Computed values

[DFT (r2SCAN)] trigonal MgMnTeO6 (P312) (remark: not the ground state): unit cell volume (9 atoms) = 96.80 Å³
[DFT (r2SCAN)] Ca4EuO5 (I4/mmm): cell volume V = 286.4 Å³, number of formula units Z = 2
[r2SCAN+rVV10] trigonal PtGa4Ge3Te6 (P-3m1): unit cell volume (28 atoms) = 781.8 Å³
[DFT (PBEsol)] rhombohedral Hf3VC2N2 (R3m): unit cell volume (hexagonal axes, 24 atoms) = 265.0 Å³